DFT (PBEsol) gives aluminum (Al) in Fm-3m, #225 a volume of the unit cell of 64.89 Å³ and a number of atoms in the cell of 4. hybrid DFT (HSE06) predicts that YZn2Ga2 in I4/mmm, #139 has a volume of the unit cell of 183.0 Å³ and a number of atoms in the cell of 10. DFT (r2SCAN) predicts that Cu3(P2O7)2 in P-1, #2 has a volume of the unit cell (21 atoms) of 241.5 Å³. r2SCAN+rVV10 gives C12H9Br2IN2Zn in P-1, #2 a volume of the unit cell of 700.4 Å³, a number of formula units Z of 2 and a volume per atom of 12.97 Å³. hybrid DFT (HSE06) predicts that monazite-type holmium phosphate has a volume of the unit cell of 269.0 Å³ and a number of formula units Z of 4. PBE+D3(BJ) gives rock-salt potassium chloride in Fm-3m, #225 a volume of the unit cell (8 atoms) of 247.6 Å³. DFT (PBE) predicts that Al4PAs3 in Pmm2, #25 has a volume of the unit cell (8 atoms) of 183.1 Å³ and a volume per atom of 22.89 Å³. DFT (PBE) gives Fe3Ni2 in P4/mmm, #123 a volume of the unit cell of 114.1 Å³ and a number of atoms in the cell of 10. GFN1-xTB (tight binding) gives HgPb3Se2Te2 in R3m, #160 a volume of the unit cell (hexagonal axes) of 652.7 Å³, a number of atoms in the cell of 24 and a volume per atom of 27.20 Å³. r2SCAN+rVV10 predicts that SrAuIn in Pnma, #62 has a volume of the unit cell (12 atoms) of 309.2 Å³. PET-MAD (a learned potential that was trained on r2SCAN), at its own relaxed structure and not DFT's predicts that Heusler Pd2ZrIn has a volume of the unit cell (16 atoms) of 285.3 Å³. DFT (PBEsol) predicts that CoIrAl2Cu2 in C2/m, #12 has a volume of the unit cell of 149.2 Å³ and a number of atoms in the cell of 12. SevenNet-0 (machine-learned potential) predicts that LiCdPS4 in I-4, #82 has a volume of the unit cell (Z = 2) of 337.8 Å³ and a volume per atom of 24.13 Å³. DFT (r2SCAN) gives NdFe2Si2 in I4/mmm, #139 a volume of the unit cell (10 atoms) of 165.1 Å³. BLYP predicts that LiScRhSb in F-43m has a volume of the unit cell of 281.4 Å³, a number of atoms in the cell of 16 and a volume per atom of 17.59 Å³. r2SCAN+U+rVV10 gives AgVI3 in R3c a volume of the unit cell (hexagonal axes) of 927.3 Å³, a number of atoms in the cell of 30 and a volume per atom of 30.91 Å³. DFT (PBE) gives Ti2Cr2AlN3 in P63mc, #186 a volume of the unit cell (16 atoms) of 173.8 Å³. r2SCAN+rVV10 gives SnTeS4 in C2/m a volume of the unit cell (12 atoms) of 287.9 Å³ and a volume per atom of 23.99 Å³. DFT (PBEsol) gives yttrium orthoaluminate (YAlO3) in R3m, #160 a volume of the unit cell (hexagonal axes) of 364.0 Å³ and a number of atoms in the cell of 30. DFT (PBEsol) gives HfCrN2 in P-6m2, #187 a volume of the unit cell of 39.91 Å³ and a number of atoms in the cell of 4. DFT (PBE) predicts that MgRh2Si2 in I4/mmm, #139 has a volume of the unit cell of 158.6 Å³ and a number of atoms in the cell of 10. DFT (PBEsol) gives BaFe2P2Cl2 in C2/m a volume of the unit cell of 279.6 Å³, a number of atoms in the cell of 14 and a volume per atom of 19.97 Å³. DFT (PBE) predicts that wurtzite indium antimonide has a volume of the unit cell of 146.1 Å³ and a number of atoms in the cell of 4. r2SCAN+rVV10 gives BaSbTe2F in P4/nmm a volume of the unit cell (10 atoms) of 302.9 Å³. LAK gives Li2AuSb in F-43m, #216 a volume of the unit cell (16 atoms) of 293.7 Å³. DFT (r2SCAN) gives Mn5Ru6Ga in Cmmm a volume of the unit cell of 321.4 Å³ and a number of formula units Z of 2. r2SCAN+rVV10 predicts that Bi8Te9 in R-3m, #166 has a volume of the unit cell (hexagonal axes) of 1783 Å³ and a number of atoms in the cell of 51. DFT (PBE) predicts that Tb2TaB6 in P6/mmm, #191 has a volume of the unit cell of 99.00 Å³ and a number of formula units Z of 1. DFT (PBEsol) predicts that Pd2In3 in P-3m1 has a volume of the unit cell (5 atoms) of 98.18 Å³. SevenNet-l3i5 (machine-learned potential) gives KB12Si in P4/mmm a volume of the unit cell of 145.4 Å³ and a number of atoms in the cell of 14. PET-OMat-S (machine-learned potential) predicts that Al2In2AsSb3 in Cmm2, #35 has a volume of the unit cell of 502.6 Å³ and a number of atoms in the cell of 16. hybrid DFT (HSE06) predicts that TlAlGeO4 in Pna21, #33 has a volume of the unit cell of 454.4 Å³ and a number of formula units Z of 4.